Crystal  Space group  Functional  Remark  Orbital magnetic moment of the most magnetic element [μ_B]
Fe4IrMnSi2  P-4m2  r2SCAN  doubtful  0.038